HSE06 run on Ba6Sb2AsS (P2_1/c) finished: computed band gap = 0.00 eV